DFT results

With r2SCAN+rVV10 and HSE06, we obtain for AgRuF7 in P21/c a static relative permittivity of 6.1. Calculations on Gd1 Mo2 O8 Tl1 in P-3m1 with r2SCAN yield a Vzz(Mo) of 0.79 ×10²¹ V/m², an EFG asymmetry parameter η at the Mo site of 0.00, a magnitude of CQ(Mo) of 0.418 MHz and a highest-frequency Mo NQR line of 0.125 MHz. With r2SCAN + spin-orbit coupling, we obtain for Na6 S4 Zn1 in P63mc a spin splitting of the valence band of 0.00 meV and a conduction-band spin splitting Δc of 0.00 meV. Calculations on C21H30AuF6Sb in R3 with r2SCAN+rVV10 yield an electron occupation of the 5d subshell per gold atom of 9.3, an occupied Au 5d band center relative to the valence band maximum of -2.53 eV, an electron occupation of the 2p subshell per carbon atom of 2.9, an occupied C 2p band center relative to the valence band maximum of -3.74 eV, an electron occupation of the 5s subshell per antimony atom of 0.6 and an occupied Sb 5s band center relative to the valence band maximum of -9.31 eV. Calculations on La1 Mg3 Pd2 in P6/mmm with r2SCAN yield a real part ε1 of the complex permittivity for 633 nm light of -8.9 and an imaginary part of the dielectric constant at a wavelength of 633 nm of 9.1. With r2SCAN, we obtain for DyErO2S in P3m1 an Er–O nearest-neighbor distance of 2.24 Å, a Dy–O nearest-neighbor distance of 2.25 Å and an Er–S nearest-neighbor distance of 2.85 Å. Calculations on Cd1 Co1 La4 in F-43m with r2SCAN yield a density of states at the Fermi energy of 0.79 per eV per atom. With r2SCAN with HSE06 band edges, we obtain for Si on Ge's site in Ge2SiO6 in C2/c (in the growth that favours it most) (remark: Its formation energy is below zero at every Fermi level, so either the crystal takes up this defect in bulk, or a competing phase that would limit it isn't listed) a charge-state 0 formation energy (EF at the VB maximum) of -0.37 eV. Calculations on Cs4 Pm3 S8 Y1 in R-3m with r2SCAN+rVV10 shifted to the HSE06 gap (remark: 4f levels left out) yield a threshold energy for direct absorption of 1 per micrometer of 3.41 eV, a calculated onset–gap separation (E_onset − E_gap) of 0.42 eV, a threshold energy for direct absorption of 10 per micrometer of 3.61 eV, a direct contribution to the absorption coefficient at 589 nm of 0.00 per μm and a photovoltaic efficiency limit of a 0.5 μm film from direct optical transitions of 1.6 %. With r2SCAN, we obtain for SrNiSeO6 in P312 a static relative permittivity of 10.3. Calculations on ordered Sn0.25Ge0.75S0.5Se0.5 in R3m (under an applied pressure of 1.5 GPa) with HSE06 yield a V/N of 22.4 Å^3/atom. With r2SCAN, we obtain for Zr4Ga5Al in P4/m a C16 of -6.6 GPa. Calculations on a (1 1 2)-oriented surface of Ga4 Hf8 N1 in P4/mmm with r2SCAN yield a work function of 3.77 eV. Calculations on Zr substituting for Hf (next to 6 S) in a sheet of Hf2SnS5Se (1 in 6) with HSE06 yield an ionization potential (IP) of 6.92 eV. Calculations on Fe1 H3 Hf1 in Cmcm with r2SCAN yield a Fe–H nearest-neighbor distance of 1.58 Å and a Hf–H nearest-neighbor distance of 2.14 Å. With r2SCAN+rVV10 with HSE06 band edges, we obtain for the point defect S_Se in In1 Sb1 Se1 in Pm (Wyck. 1a, frac. coords. 0.6 0 0.86, most defect-favoring growth limit) a charge-state 0 formation energy (EF at the VB maximum) of 0.06 eV. Calculations on ordered Nb3Sn0.25Ge0.75 in Fm-3 with r2SCAN yield a V/N of 17.4 Å^3/atom. With HSE06, we obtain for TlSe-type TlInSe2 a calculated direct band gap of 1.10 eV, a calculated band gap in the presence of spin-orbit coupling of 0.89 eV and a calculated Eg^dir (with SOC) of 0.89 eV. Experimentally, TlInSe2 (I4/mcm) has a smallest direct gap of 1.36 eV (TlSe type, single crystal, forbidden direct transition, extrapolated to zero pressure, optical absorption) and a band gap of 1.22 eV (single crystal, 300 K, indirect). With PBEsol, we obtain for Ga2 In1 P3 in I-4m2 (biaxially strained by -1.2% in the (001) plane) a wavenumber of the lowest-lying optical phonon at the Brillouin zone centre (negative if imaginary) of 70.01 1/cm, a Tr(κL)/3 at room temperature of 45.14 W/m-K, a lattice thermal conductivity perpendicular to the c axis at room temperature of 50.81 W/m-K and a directionally averaged lattice thermal conductivity at room temperature without isotope scattering of 47.23 W/m-K. With r2SCAN, we obtain for Cu5 Y3 in Cmcm an abs. cross section per particle volume (small sphere in water, 400–700 nm) of 26 μm²/μm³ and an abs. cross section per particle volume (small sphere in water, 700–1350 nm) of 3.8 μm²/μm³. With r2SCAN, we obtain for O8 Sn1 Zr3 in P1 a static relative permittivity of 19.4. With r2SCAN, we obtain for Cr1 Ni3 Pt12 in P4/mmm a magnetic moment per atom of 0.00 μB/atom. Calculations on F4 Rb2 V1 in I4/mmm (parallel magnetic moments) with r2SCAN yield a maximum site-projected spin moment of 2.259 Bohr magnetons. With r2SCAN+U+rVV10 shifted to the HSE06 gap, we obtain for Br4 F2 Tl2 V1 in I4/mmm a calculated onset–gap separation (E_onset − E_gap) of 0.30 eV, a threshold energy for direct absorption of 10 per micrometer of 3.62 eV, a direct contribution to the absorption coefficient at 589 nm of 0.19 per μm and a photovoltaic efficiency limit of a 0.5 μm film from direct optical transitions of 14.0 %. Calculations on Ca3 Ga4 O9 in Cmm2 with r2SCAN+rVV10, an upper bound yield a polarisation reversal barrier of 254.4 meV/atom. With r2SCAN+U, we obtain for Co2 Mg1 O4 in Fd-3m (calculated at 300 K) a median mean free path of heat-carrying phonons of 220 nm, a median velocity of the phonons responsible for heat conduction of 4.5 km/s and a median lifetime of the phonons responsible for heat conduction of 36 ps. With r2SCAN+rVV10, we obtain for Cl4 In1 K1 in Pnna an enthalpy of formation of -1.74 eV/atom. Calculations on Bi6WO12 in R-3 with r2SCAN+rVV10 yield a thermal expansion coefficient along the a axis at room temperature of 6.2 ppm/K, an axial thermal expansivity (1/b)(db/dT) at room temperature of 6.2 ppm/K and a linear thermal expansion coefficient along the c axis at room temperature of 13.1 ppm/K. With r2SCAN, we obtain for B1 Be2 Cl1 O3 in R-3c a Vzz(Cl) of 13.5 ×10²¹ V/m², an EFG asymmetry parameter η at the Cl site of 0.00, a magnitude of CQ(Cl) of 26.8 MHz and a highest-frequency Cl NQR line of 13.4 MHz. Calculations on AgScS2 in P-3m1 with r2SCAN + spin-orbit coupling (remark: The undoped crystal's own electrons and holes change the coefficient by 10 μV/K or more up to 10¹⁸ per cm³ at 900 K, and the second set's often at heavier doping and lower temperature too. Those values hang on the gap, and on giving electrons and holes the same relaxation time. r2SCAN usually makes a gap too narrow. HSE06 gives these bands a gap of 1.91 eV) yield an intrinsic electron or hole concentration at 600 K of 5.8e+14 per cm³ and an intrinsic electron or hole concentration at 900 K of 8.4e+16 per cm³. With r2SCAN, we obtain for Co1 Mn7 in Im-3m an enthalpy of formation of -0.02 eV/atom. With r2SCAN, we obtain for Co3 O6 Sr1 in C2/m (remark: the magnetic order is undecided) a maximum local moment m_max of 0.25 Bohr magnetons, a μ0M of 0.10 T, a Fermi-level spin polarization magnitude of 100 % and an energy of the lowest non-ferromagnetic order relative to the ferromagnetic state of -1 meV per magnetic atom.